{"compound": "PbSn2ZnS4 (lead tin zinc sulfide)", "space_group": "Cm, no. 8", "system": "+3% biaxial strain in the (100) plane", "method": "DFT-r2SCAN", "strain energy per atom [meV/atom]": 6.605, "half-trace of the in-plane stress tensor (compression negative) [GPa]": 1.327}